tetragonal VPb<sub>2</sub>O<sub>4</sub> (space group I4/mmm, #139) (on the lattice of Ba2VO4) was studied in optB86b-vdW, where its D(E) averaged from about 0.2 eV below to about 0.2 eV above E<sub>F</sub> equals 0.451 states/eV per atom, its spin polarization near the Fermi level equals 86.60 % and its largest local magnetic moment (spin contribution) equals 0.837 μB.
Within TPSS, D022 vanadium trialuminide is found to have a D(E) averaged from about 0.2 eV below to about 0.2 eV above E<sub>F</sub> of 0.238 states/eV per atom and a mean carrier speed at the Fermi energy of 1.986 10⁵ m/s.
orthorhombic VTa<sub>2</sub>Ge<sub>6</sub> (space group C222, #21) was studied in DFT (r2SCAN), where its D(E) averaged from about 0.2 eV below to about 0.2 eV above E<sub>F</sub> equals 0.425 states/eV per atom.
Within TM, Zr2SSeTe2 (space group P3m1) (-0.8% uniaxial strain along [11-20]) is found to have a D(E) averaged from about 0.2 eV below to about 0.2 eV above E<sub>F</sub> of 0.491 states/eV per atom.
orthorhombic ordered MgNi<sub>2</sub>As<sub>0.5</sub>P<sub>1.5</sub> (space group Amm2, #38) was studied in DFT (r2SCAN), where its D(E) averaged from about 0.2 eV below to about 0.2 eV above E<sub>F</sub> equals 0.423 states/eV per atom.
bcc silver (+1.2% uniaxial strain along [001]) was studied in SCC-DFTB (tight binding), where its D(E) averaged from about 0.2 eV below to about 0.2 eV above E<sub>F</sub> equals 0.349 states/eV per atom, its mean carrier speed at the Fermi energy equals 11.51 10⁵ m/s, its strain energy per atom equals -0.690 meV atom⁻¹ and its uniaxial stress (+ tensile, − compressive) equals -0.508 GPa.
tetragonal Ir<sub>2</sub>Hf<sub>2</sub>Ca (space group I4/mmm, #139) was studied in r2SCAN-L, where its D(E) averaged from about 0.2 eV below to about 0.2 eV above E<sub>F</sub> equals 0.673 states/eV per atom.
Ti2CGe MAX phase (space group P63/mmc) (+0.5% biaxial strain in the (10-10) plane) was studied in DFT (r2SCAN), where its D(E) averaged from about 0.2 eV below to about 0.2 eV above E<sub>F</sub> equals 0.391 states/eV per atom, its strain energy per atom equals 0.759 meV atom⁻¹ and its average in-plane normal stress (+ tensile, − compressive) equals 1.758 GPa.
Within DFT-LDA, the (1 0 1) surface of tetragonal Al<sub>4</sub>Mo<sub>2</sub>Sc (space group I4/mmm, #139) (8.2 Å film) is found to have a D(E) averaged from about 0.2 eV below to about 0.2 eV above E<sub>F</sub> of 0.666 states/eV per atom.
hexagonal Ni<sub>2</sub>Nb<sub>3</sub> (space group P6<sub>3</sub>/mmc, #194) was studied in HISS, where its D(E) averaged from about 0.2 eV below to about 0.2 eV above E<sub>F</sub> equals 0.722 states/eV per atom.
Within DFT (PBEsol), the (1 1 0) surface of tetragonal W<sub>3</sub>GeSi<sub>5</sub> (space group I4mm, #107) (6.8 Å film) is found to have a D(E) averaged from about 0.2 eV below to about 0.2 eV above E<sub>F</sub> of 0.667 states/eV per atom.
Within AM05, CdSe (space group Fm-3m) is found to have a D(E) averaged from about 0.2 eV below to about 0.2 eV above E<sub>F</sub> of 0.316 states/eV per atom and a mean carrier speed at the Fermi energy of 4.103 10⁵ m/s.